{"compound": "CsRhGe", "space_group": "P4/nmm", "method": "r²SCAN", "total spin moment per formula unit [μB]": 0.00}
{"compound": "FeNi₄Al", "space_group": "C2/m, No. 12", "method": "r²SCAN", "total spin moment per formula unit [μB]": 0.00}
{"compound": "Fe2Co2Al3Si", "space_group": "P4/mmm", "method": "GGA-PBEsol", "remark": "doubtful; another spin order may be lower", "total spin moment per formula unit [μB]": 0.88}
{"compound": "Ti₂RuO₆", "space_group": "P4₂/mnm, No. 136", "method": "r2SCAN+U", "total spin moment per formula unit [μB]": 0.00}
{"compound": "Li₁₆Cu₃Ag₄AuSb₈", "space_group": "P4̄m2, No. 115", "method": "r2SCAN+rVV10", "total spin moment per formula unit [μB]": 0.00}
{"compound": "K₂NiPdF₆", "space_group": "Pmn2₁, No. 31", "method": "r2SCAN+U", "total spin moment per formula unit [μB]": 0.00}
{"compound": "Zn₃₈PdO₄₀", "space_group": "P3m1, No. 156", "method": "HSE", "total spin moment per formula unit [μB]": 0.00}
{"compound": "ThBeGe", "space_group": "P6₃/mmc, No. 194", "method": "r²SCAN", "total spin moment per formula unit [μB]": 0.00}
{"compound": "yuanjiangite (AuSn)", "method": "DFT-LDA", "total spin moment per formula unit [μB]": 0.00}
{"compound": "V₃SbO₁₀", "space_group": "P1, No. 1", "method": "r²SCAN", "total spin moment per formula unit [μB]": 0.00}
{"compound": "KCuFe₂Se₄·H₂O", "space_group": "P4₁, No. 76", "method": "r²SCAN", "total spin moment per formula unit [μB]": 0.00}
{"compound": "CeAl₄", "space_group": "I4/mmm, No. 139", "method": "GGA-PBEsol", "total spin moment per formula unit [μB]": 0.61}
{"compound": "ZnHf₄S₈", "space_group": "F4̄3m, No. 216", "method": "r²SCAN", "total spin moment per formula unit [μB]": 0.00}
{"compound": "Ti2VCo3", "space_group": "P63/mmc", "method": "GGA-PBEsol", "total spin moment per formula unit [μB]": 0.00}
{"compound": "Sr₂RuNbO₆", "space_group": "P4/mmm, No. 123", "method": "DFT-LDA", "total spin moment per formula unit [μB]": 0.61}
{"compound": "B20 CoSi", "method": "GGA-PBEsol", "total spin moment per formula unit [μB]": 0.00}
{"compound": "Nb6AlBi", "space_group": "I4/mmm", "method": "r²SCAN", "total spin moment per formula unit [μB]": 0.00}
{"compound": "Ra₃V₄O₁₃", "space_group": "C2/c, No. 15", "method": "r²SCAN", "total spin moment per formula unit [μB]": 0.00}
{"compound": "Mg35P", "space_group": "P-6m2", "method": "r²SCAN", "total spin moment per formula unit [μB]": 0.00}
{"compound": "SrNiHf₂O₆", "space_group": "C2/m, No. 12", "method": "r2SCAN+U", "remark": "the magnetic order is undecided", "total spin moment per formula unit [μB]": 2.0}
{"compound": "SmPt2Si2", "space_group": "I4/mmm", "method": "GGA-PBE", "remark": "4f moments left out", "total spin moment per formula unit [μB]": 0.00}
{"compound": "EuMn₂Sb₂", "space_group": "P3m1, No. 156", "method": "r2SCAN+SOC", "remark": "another spin order may be lower", "total spin moment per formula unit [μB]": 6.95}
{"compound": "Sr₃Ca₂O₅", "space_group": "P6₃/mmc, No. 194", "method": "r²SCAN", "total spin moment per formula unit [μB]": 0.00}
{"compound": "ScFe6Sn6", "space_group": "P6/mmm", "method": "r²SCAN", "remark": "other calculations of this phase find no net moment", "total spin moment per formula unit [μB]": 14.23}